DFT results

Formula & Space group & Functional & Result \\
\hline
CoYC$_2$ & Amm2, no. 38 & r2SCAN & unit cell volume (8 atoms) 95.44 Å³ \\
Sn$_3$Sr & Pm$\bar{3}$m, no. 221 & MACE-MPA-0 (machine-learned potential) & unit cell volume (Z = 1) 116.0 Å³ \\
Ga$_3$ScN$_4$ & Pmn2$_1$, no. 31 & r2SCAN & unit cell volume 193.3 Å³; number of formula units Z 2; volume per atom 12.08 Å³ \\
Au8SF6 & R-3 & HSE06 & conventional cell volume (hexagonal axes, Z = 3) 775.4 Å³ \\
IrAsTe & Pmn2$_1$, no. 31 & rSCAN & conventional cell volume (6 atoms) 124.3 Å³ \\
KRbN$_2$F & C2/m, no. 12 & LDA & cell volume (20 atoms) 361.4 Å³; volume per atom 18.07 Å³ \\
Ni$_2$FeMgC & P4/mmm, no. 123 & LDA & conventional cell volume 51.62 Å³; number of formula units Z 1 \\
Ti$_2$YN$_3$ & I4/mmm, no. 139 & HSE06 & volume of the conventional unit cell (Z = 2) 133.2 Å³; volume per atom 11.10 Å³ \\
NbCaGe & P4/nmm, no. 129 & r2SCAN & volume of the conventional unit cell 132.4 Å³; number of atoms in the cell 6 \\
Ag$_2$PdY$_2$La & P4/mmm, no. 123 & r2SCAN & cell volume 144.6 Å³; number of atoms in the cell 6 \\
RuRe$_4$TiN$_2$ & P$\bar{6}$m2, no. 187 & PBEsol & unit cell volume 95.04 Å³; number of atoms in the cell 8 \\
ThCr2Si2-type Ir$_2$LuSi$_2$ & - & PBE & conventional cell volume (Z = 2) 163.2 Å³ \\
ZrLi$_4$S$_4$ & I$\bar{4}$2m, no. 121 & SevenNet-0 (machine-learned potential) & volume of the conventional unit cell (18 atoms) 405.8 Å³; volume per atom 22.55 Å³ \\
In$_4$Au$_2$Sc$_5$ & Pbam, no. 55 & r2SCAN & unit cell volume (Z = 2) 469.3 Å³ \\
Sn$_3$PtP$_2$ & P1, no. 1 & PBE & unit cell volume 286.6 Å³; number of atoms in the cell 12 \\
calcium hexafluoroplatinate(IV) & R$\bar{3}$, no. 148 & optB86b-vdW & cell volume (hexagonal axes) 343.4 Å³; number of atoms in the cell 24; volume per atom 14.31 Å³ \\